compound, space group, system, method, calculated band gap [eV]
LaNiSiSn (001), "Cmcm, no. 63", 4.3 Å thick layer, DFT (PBEsol), 0.00
KO3, "P21, no. 4", -, hybrid DFT (HSE06), 0.00